We ran DFT (r2SCAN) on orthorhombic Y-Fe-Ir-Ga compound Y<sub>2</sub>FeIrGa<sub>4</sub> [Amm2, No. 38] and found that its cell volume is 288.6 Å³, its number of formula units Z is 2 and its volume per atom is 18.04 Å³.

We ran DFT (r2SCAN) on tetragonal hafnium ruthenium palladium silicide (HfRuPdSi<sub>2</sub>) [I-4m2, No. 119] and found that its cell volume (Z = 2) is 152.9 Å³.

We ran DFT (r2SCAN) on orthorhombic CuScSnTe<sub>2</sub>Se [Cmcm, No. 63] and found that its cell volume is 596.2 Å³, its number of formula units Z is 4 and its volume per atom is 24.84 Å³.

When Hf6Pb3C4 [P63/mmc] is calculated with DFT (r2SCAN), the cell volume (Z = 2) is 459.9 Å³.